Computed values

GGA-PBEsol run on FePdCo2 (P21/m) (remark: another spin order may be lower) finished: magnetic moment = 6.29 μB/formula unit
r²SCAN+rVV10 run on BiK3 (P63/m) finished: magnetic moment = 0.00 μB/formula unit